Simulation summary

Q: What does DFT (r2SCAN) give for NaLi2USe4 in I4/mmm?
A: The sizes of spin moments (with spin-orbit coupling, U) is 1.21 μB.